{"formula": "La₂PdSi₃", "sg": "Pmm2", "xc": "DFT (r2SCAN)", "a [angstrom]": 4.212, "b [angstrom]": 4.353, "unit cell dimension c [angstrom]": 7.212, "calculated density [g/cm^3]": 5.883, "mean NN distance [angstrom]": 2.674, "shortest bond length from Pd to its first coordination sphere [angstrom]": 2.403}
{"formula": "YAgS₂", "sg": "P3m1", "xc": "DFT (r2SCAN)", "a [angstrom]": 4.031, "unit cell dimension c [angstrom]": 6.627, "calculated density [g/cm^3]": 4.646, "mean NN distance [angstrom]": 2.565}
{"formula": "ScNi₂TaO₆", "sg": "R3", "xc": "DFT (PBEsol)", "a [angstrom]": 5.076, "unit cell dimension c [angstrom]": 14.18, "calculated density [g/cm^3]": 6.915, "mean NN distance [angstrom]": 1.984}
{"formula": "Cs2MoBr6", "sg": "Fm-3m", "case": "Cl substituting for Br, 1 in 24", "xc": "DFT (r2SCAN)", "a [angstrom]": 10.82, "mean dopant–nearest-neighbour distance [angstrom]": 2.382, "relative change in volume per atom [%]": 0.312}